First-principles data

r2SCAN+rVV10 gives HfSnMoTe6 [Pm] a unit-cell volume of 530.5 Å³ and a number of atoms in the cell of 18. r2SCAN predicts that RuVTiSi2 [Pmc21, #26] has a conventional cell volume (Z = 2) of 139.3 Å³. r2SCAN0 predicts that Al2BeO4 [Pnma, #62] has a unit-cell volume (28 atoms) of 223.2 Å³. PBEsol gives GaNiPd2 [P4/mmm, #123] a conventional cell volume of 53.18 Å³ and a number of atoms in the cell of 4. PET-OMAD-S (machine-learned potential) gives BiNa3Se4 [Cmmm, #65] a conventional cell volume of 401.9 Å³, a number of atoms in the cell of 16 and a volume per atom of 25.12 Å³. r2SCAN gives YAgCuIn [F-43m] a unit cell volume (16 atoms) of 313.3 Å³. r2SCANh gives AlNaS2 [P-4m2, #115] a unit cell volume of 90.42 Å³ and a number of formula units Z of 1. HSE06 gives Cu3Rh2 [R-3m, #166] a volume of the conventional unit cell (hexagonal axes, Z = 3) of 191.2 Å³. PBE predicts that CrVLu2O6 [P4/mmm, #123] has a cell volume V of 109.7 Å³ and a number of formula units Z of 1. PET-OMat-S (machine-learned potential) gives AgBaSiGe2 [I4mm, #107] a unit cell volume (10 atoms) of 229.5 Å³ and a volume per atom of 22.95 Å³. r2SCAN gives ThGe2 [Cmmm, #65] a unit cell volume (12 atoms) of 282.0 Å³. r2SCAN predicts that A15 GaNb3 has a unit cell volume (Z = 2) of 137.5 Å³ and a volume per atom of 17.19 Å³. r2SCAN+rVV10 predicts that Sn2PtS6 [P-3m1] has a volume of the unit cell (9 atoms) of 194.3 Å³. MACE-MPA-0 (machine-learned potential) gives Ni6Pd3PtCo2 [Pmm2, #25] a cell volume of 151.0 Å³ and a number of atoms in the cell of 12. rev-vdW-DF2 predicts that Hf2IClBr4 [Pm] has a cell volume V of 246.5 Å³, a number of formula units Z of 1 and a volume per atom of 30.82 Å³. r2SCAN predicts that GaTi8C4 [I4/m, #87] has a unit cell volume (Z = 2) of 346.3 Å³. r2SCAN predicts that ZnSrPF [P4/nmm, #129] has a cell volume V (Z = 2) of 145.2 Å³ and a volume per atom of 18.15 Å³. r2SCAN predicts that ZnRu4Sc5 [P4/mmm, #123] has a unit-cell volume (Z = 1) of 167.7 Å³. r2SCAN+U gives scheelite-type WBaO4 [I41/a, #88] a conventional cell volume of 404.2 Å³ and a number of formula units Z of 4. HSE06 gives PdRhAs [P4/nmm, #129] a unit-cell volume (6 atoms) of 91.98 Å³ and a volume per atom of 15.33 Å³. r2SCAN predicts that Nb10Ta5Ba2O32 [R3, #146] has a unit cell volume (hexagonal axes) of 1889 Å³ and a number of formula units Z of 3. vdW-DF gives RhF3 [R-3c, #167] a unit cell volume (hexagonal axes) of 298.4 Å³ and a number of atoms in the cell of 24. r2SCAN gives SnGaMg5 [P4/mmm, #123] a unit cell volume (Z = 1) of 154.2 Å³ and a volume per atom of 22.03 Å³. r2SCAN gives Sn2CaRb2Se4 [C2/m, #12] a volume of the conventional unit cell (Z = 2) of 580.1 Å³ and a volume per atom of 32.23 Å³. PBE+D3(BJ) predicts that rocksalt NaCl has a cell volume V (Z = 4) of 176.3 Å³. r2SCAN+rVV10 predicts that HgK4P2 [R-3m, #166] has a unit-cell volume (hexagonal axes, Z = 3) of 734.2 Å³. PBEsol gives BeCsBrCl2 [Cc, #9] a unit cell volume of 623.4 Å³ and a number of formula units Z of 4. MACE-MPA-0 (machine-learned potential) gives AuGe4 [Ccce, #68] a volume of the conventional unit cell of 393.2 Å³ and a number of formula units Z of 4. r2SCAN gives PtCuS2 [P4/mmm] a cell volume (4 atoms) of 60.89 Å³ and a volume per atom of 15.22 Å³. r2SCAN gives InNb8 [Fmmm, #69] a volume of the conventional unit cell of 661.9 Å³ and a number of formula units Z of 4. HSE06 predicts that Sr5La6Nb4O24 [I41/a] has a unit cell volume (Z = 4) of 2223 Å³ and a volume per atom of 14.25 Å³. PET-MAD-S 1.6 (machine-learned potential) gives Cd2Mg2Se3S [P1, #1] a unit-cell volume of 207.7 Å³ and a number of formula units Z of 1.